At the DFT (PBEsol) level, VMoBr6 [R-3, #148] (remark: another spin order may be lower) shows a magnetic moment per formula unit of 5.00 μB.

According to DFT (PBEsol), CoCuBe4 [F-43m, #216] has a magnetic moment per formula unit of 0.00 μB.

According to r2SCAN meta-GGA, SmCoGe [Pnma, #62] (remark: doubtful; other calculations of this phase find no net moment) has a magnetic moment per formula unit of 4.82 μB.

At the DFT (PBE) level, BeCo [Pm-3m] (remark: doubtful) shows a magnetic moment per formula unit of 0.34 μB.

According to vdW-DF-cx, SbSe4I [C2/m, #12] has a magnetic moment per formula unit of 0.00 μB.

At the r2SCAN+U level, Mg3Mo7O24 [Pc, #7] shows a magnetic moment per formula unit of 0.00 μB.

At the r2SCAN meta-GGA level, Cu3In [P63/mmc, #194] shows a magnetic moment per formula unit of 0.00 μB.

At the HSEsol level, dysprosium arsenate [I41/amd, #141] (remark: other calculations of this phase find no net moment) shows a magnetic moment per formula unit of 5.00 μB.

At the WC level, MnWPAs [P3m1, #156] (remark: not the ground state) shows a magnetic moment per formula unit of 1.82 μB.

According to r2SCAN meta-GGA, YAl15N16 [Pmm2, #25] has a magnetic moment per formula unit of 0.00 μB.

According to r2SCAN meta-GGA, Zr6Sn2O [Fm-3m, #225] (remark: the magnetic order is undecided) has a magnetic moment per formula unit of 0.94 μB.

At the r2SCAN meta-GGA level, Sr4Ca6(O2)(PO4)6 [P-1] shows a magnetic moment per formula unit of 0.00 μB.

At the r2SCAN meta-GGA level, Ag8Hg4NiGe3O16 [P1] shows a magnetic moment per formula unit of 0.00 μB.

According to DFT (PBEsol), CrPb2 [P6222, #180] (remark: another spin order may be lower) has a magnetic moment per formula unit of 4.06 μB.

At the r2SCAN meta-GGA level, Ba2Am(BO3)2 [C2/m, #12] shows a magnetic moment per formula unit of 7.00 μB.

According to r2SCAN+rVV10, Sr4YAlO6Cl2 [Pmma, #51] has a magnetic moment per formula unit of 0.00 μB.

According to AM05+SOC, FeNi4 [I4/m, #87] has a magnetic moment per formula unit of 5.05 μB.

At the r2SCAN meta-GGA level, Magnéli phase W10O29 shows a magnetic moment per formula unit of 0.00 μB.

At the r2SCAN meta-GGA level, CaCu(SeO3)2 [C2/c] shows a magnetic moment per formula unit of 0.00 μB.

According to r2SCAN meta-GGA, MgZrZn [I4mm, #107] has a magnetic moment per formula unit of 0.49 μB.

According to r2SCAN+rVV10, Ni2GeSe4 [P-4m2] (remark: the magnetic order is undecided) has a magnetic moment per formula unit of 0.00 μB.

According to r2SCAN+rVV10, tetragonal strontium hafnate has a magnetic moment per formula unit of 0.00 μB.

According to HSE06 hybrid DFT, Ba2GaTaO6 [Fm-3m, #225] has a magnetic moment per formula unit of 0.00 μB.

At the r2SCAN meta-GGA level, thortveitite-type indium germanate shows a magnetic moment per formula unit of 0.00 μB.